formula & space group & method & result \\
\hline
PdTeCl2 & P-1 & r2SCAN+rVV10 & unit cell volume 194.0 Å³; number of atoms in the cell 8; volume per atom 24.25 Å³ \\
zinc-blende gallium antimonide & F-43m, cubic & LDA & unit cell volume 221.1 Å³; number of atoms in the cell 8 \\
Cl3Si & C2/m, monoclinic & LDA & unit cell volume (16 atoms) 410.4 Å³ \\
AsB3PSb & P3m1, trigonal & PET-MAD-S 1.6 (machine-learned potential) & unit cell volume 86.42 Å³; number of atoms in the cell 6 \\
B2 InPd & - & SevenNet-l3i5 (machine-learned potential) & unit cell volume (2 atoms) 36.23 Å³ \\
Lu3Si7 & Cmmm, orthorhombic & MACE-MPA-0 (machine-learned potential) & unit cell volume (Z = 2) 354.0 Å³; volume per atom 17.70 Å³ \\
Br8Li2NaNp & P-1, triclinic & r2SCAN+U & unit cell volume 377.8 Å³; number of atoms in the cell 12; volume per atom 31.48 Å³ \\
FeHfZn4 & F-43m, cubic & HSE06 & unit cell volume (Z = 4) 340.8 Å³ \\